First-principles data

Formula	Space group	Theory	Result
B1 YSe	-	PET-OMAD-S (machine-learned potential)	ν$_{VRH}$ 0.358
TaW$_{2}$Ti	Pm	GGA-PBEsol	ν$_{VRH}$ 0.343; longitudinal wave velocity of the polycrystalline aggregate 4.726 km s⁻¹; isotropic aggregate V$_{S}$ 2.312 km s⁻¹; Debye temperature from elastic constants 306.1 K
Pt$_{7}$Sn	Fm$\bar{3}$m	GGA-PBEsol	ν$_{VRH}$ 0.393; longitudinal wave velocity of the polycrystalline aggregate 4.117 km s⁻¹; isotropic aggregate V$_{S}$ 1.729 km s⁻¹; Debye temperature from elastic constants 233.3 K